| crystal | symmetry | method | B0 [GPa] |
|---|---|---|---|
| triclinic C₁₀H₂₀N₄O₄S | P1̄ | r2SCAN+rVV10 | 22 |
| trigonal CoNi₂In₃ | P3̄m1 | DFT (PBEsol) | 138 |
| orthorhombic Fe₂SnS₄ | Pnma | r2SCAN meta-GGA | 66 |
| tetragonal RbMgAgTe₂ | I4̄m2 | DFT (PBEsol) | 23 |
| orthorhombic V₃B₄ | Immm | r2SCAN meta-GGA | 293 |
| monoclinic LaSiTe₃ | P2₁/c | r2SCAN+rVV10 | 39 |
| trigonal CuNb₂CS₂ | P3m1 | r2SCAN meta-GGA | 164 |
| tetragonal Pd₇SbTe₂ | I4/mmm | r2SCAN meta-GGA | 125 |